{"compound": "Ti-Co-Ag compound Ti8CoAg3", "space_group": "P4/mmm", "method": "r2SCAN", "formation energy [eV atom⁻¹]": -0.10}